1. M'-yttrium tantalate, native oxygen interstitial (O_i): HSE06 (remark: further charges may be stable) transition level (2+/0) above E_v 0.78 eV, transition level (2+/0) below E_c 4.90 eV, transition level (0/2-) above E_v 2.70 eV, transition level (0/2-) below E_c 2.98 eV
2. AgAuTeSe3 (P21/m), I on Se's site, site 4f at 0.06 0.01 0.29: r2SCAN+rVV10 with HSE06 band edges (remark: further charges may be stable) donor level (+/0) above E_v 0.20 eV, donor level (+/0) below E_c 0.02 eV
3. HZO (HfZrO4) (Pc), pair made of the hafnium vacancy and tungsten on the hafnium site (V_Hf–W_Hf), an ordered alloy: HSE06 (remark: W_Hf–v_Hf(-5) may not be converged; some electrons of W_Hf–v_Hf(-7) may be the host's own; W_Hf–v_Hf(-7) may not be converged; W_Hf–v_Hf can rearrange into a lower defect; a level of W_Hf–v_Hf may be missing) transition level (5-/7-) above E_v 5.37 eV, transition level (5-/7-) below E_c 0.21 eV
4. Sr3P6O6N8 (P-3), Er on Sr's site, site 1a at 0 0 0: r2SCAN with HSE06 band edges (remark: 4f levels left out) transition level (+/-) above E_v 3.50 eV, transition level (+/-) below E_c 2.51 eV, transition level (-/3-) above E_v 3.97 eV